DFT results

Crystal; Space group; Theory; Result
La2YSb3; No. 71; r²SCAN+rVV10; "average QTAIM atomic volume of La 24.0 Å3; average QTAIM atomic volume of Y 17.7 Å3; average QTAIM atomic volume of Sb 44.2 Å3"
Sn3Sb; No. 21; r²SCAN+rVV10; "average QTAIM atomic volume of Sn 26.8 Å3; average QTAIM atomic volume of Sb 29.7 Å3"
FeNi2ZnC; No. 123; DFT-r2SCAN; "average QTAIM atomic volume of Fe 10.6 Å3; average QTAIM atomic volume of Ni 11.0 Å3; average QTAIM atomic volume of Zn 12.5 Å3; average QTAIM atomic volume of C 8.2 Å3"
Ba5Ru2O10; No. 194; DFT-r2SCAN; "average QTAIM atomic volume of Ba 23.2 Å3; average QTAIM atomic volume of Ru 9.7 Å3; average QTAIM atomic volume of O 14.1 Å3"
SnTaO3; No. 5; DFT-r2SCAN; "average QTAIM atomic volume of Sn 28.6 Å3; average QTAIM atomic volume of Ta 9.1 Å3; average QTAIM atomic volume of O 15.2 Å3"
C17H13NOS2; P-1; r²SCAN+rVV10; "average QTAIM atomic volume of C 10.4 Å3; average QTAIM atomic volume of H 6.3 Å3; average QTAIM atomic volume of O 17.6 Å3; average QTAIM atomic volume of N 11.2 Å3; average QTAIM atomic volume of S 27.3 Å3"
C24H24I2S2Si2; No. 2; r²SCAN+rVV10; "average QTAIM atomic volume of Si 4.5 Å3; average QTAIM atomic volume of C 11.6 Å3; average QTAIM atomic volume of H 7.1 Å3; average QTAIM atomic volume of S 25.5 Å3; average QTAIM atomic volume of I 47.2 Å3"
Zr4NbAu3; No. 123; DFT-r2SCAN; "average QTAIM atomic volume of Zr 15.5 Å3; average QTAIM atomic volume of Nb 21.9 Å3; average QTAIM atomic volume of Au 25.4 Å3"